We ran hybrid DFT (HSE06) on ordered CuAl0.5In0.5Br4 [C2] (2/2 superlattice) and found that its cell volume per atom is 33.6 Å3/atom.
We ran DFT (r2SCAN) on Ir3NiSr2Ge4 [P-4m2] and found that its plasma energy ħω_p is 3.83 eV, its rms Fermi velocity ⟨v_F²⟩^(1/2) is 4.42 ×10⁵ m/s, its product of resistivity and mean free path is 16.0 ×10⁻¹⁶ Ω m², its smallest intraband plasma frequency is 1.97 eV, its ħω_p (max) is 4.48 eV and its resistivity × MFP along the best axis is 11.8 ×10⁻¹⁶ Ω m².